Simulation summary

| formula | space group | case | theory | remark | result |
|---|---|---|---|---|---|
| TaV4B6 | Cmmm | - | r2SCAN | - | states at the Fermi level 0.32 per eV per atom |
| Sc₄Rh₂CuAg | R-3m | - | r2SCAN | - | field gradient Vzz (Rh) -0.38 ×10²¹ V/m²; field gradient's asymmetry (Rh) 0.00; field gradient Vzz (Cu) 0.44 ×10²¹ V/m²; field gradient's asymmetry (Cu) 0.00; quadrupole coupling size (Cu) 2.36 MHz; highest NQR line (Cu) 1.18 MHz |
| BiAsTeSe₂ | R3m | - | r2SCAN+SOC | The undoped crystal's own electrons and holes change the coefficient by 10 μV/K or more up to 10¹⁸ per cm³ at 300 K, up to 10¹⁹ at 600 K and up to 10²⁰ at 900 K, and the second set's often at heavier doping and lower temperature too. Those values, of which some even have their sign reversed, hang on the gap, and on giving electrons and holes the same relaxation time. r2SCAN usually makes a gap too narrow. HSE06 gives these bands a gap of 0.24 eV | undoped conductivity over relaxation time (a, 300 K) 0.079 ×10¹⁸ per Ω m s; undoped conductivity over relaxation time (a, 600 K) 0.89 ×10¹⁸ per Ω m s; undoped conductivity over relaxation time (a, 900 K) 2.9 ×10¹⁸ per Ω m s; undoped conductivity over relaxation time (c, 300 K) 0.032 ×10¹⁸ per Ω m s; undoped conductivity over relaxation time (c, 600 K) 0.29 ×10¹⁸ per Ω m s; undoped conductivity over relaxation time (c, 900 K) 0.94 ×10¹⁸ per Ω m s |
| Ta₆Te₃S | Amm2 | -3% uniaxial strain along [010], other dimensions held | HSE06+D3(BJ) | - | density of states within about 0.2 eV of the Fermi level 0.450 states/eV per atom; uniaxial stress, positive in tension -9.903 GPa |
| Ba₂BiRuO₆ | Fm-3m | - | r2SCAN | - | distance to the next valence band of its spin 0.01 eV |
| Ag2HgGeTe3Se | Cm | - | r2SCAN+rVV10 | - | bulk over shear modulus 3.22; longitudinal sound speed 2.87 km/s; transverse sound speed 1.34 km/s; mean sound speed 1.51 km/s; Debye temperature 145 K; minimum lattice thermal conductivity 0.32 W/(m K) |
| YCoC2 | Cc | - | r2SCAN | - | states at the Fermi level 0.19 per eV per atom |
| ZnSnAs₂ | P-4m2 | - | PBEsol | without LO-TO splitting | highest zone-center phonon frequency 237 cm-1 |
| Bi₃ReO₈ | Ia-3 | - | HSE06 | - | formation energy -1.23 eV/atom |
| YRh₄O₈ | R-3m | - | r2SCAN | - | mean Bader charge (Y) 2.25 e; mean Bader charge (Rh) 1.39 e; mean Bader charge (O) -0.98 e |
| Sc₅Si₂Se₂ | Cmce | - | r2SCAN | - | density 4.20 g/cm³; energy above competing phases 35 meV/atom; cohesive energy 5.09 eV/atom; states at Fermi level 0.57 per eV per atom |
| Mg₃Ni₆Ga₂ | Im-3m | - | r2SCAN | - | colour CIELAB (L*) 82; colour CIELAB (a*) 1; colour CIELAB (b*) 1; colour CIELAB (C*) 2 |
| PrRhC₂ | Amm2 | - | r2SCAN | - | resistivity times mean free path along worst axis 47.8 ×10⁻¹⁶ Ω m² |
| Ag₂Al₂Se₂TeS | P1 | - | r2SCAN | doubtful | hole mass (harmonic mean over directions) 1.072 m_e |
| CaGe₂As₂ | R-3m | sheet, 3 layers | r2SCAN+rVV10 | - | cleavage energy 0.82 J/m2 |
| Ca₄BiTe₂Br | I4/mmm | at 2 GPa | r2SCAN | - | volume 30.7 Å³/atom |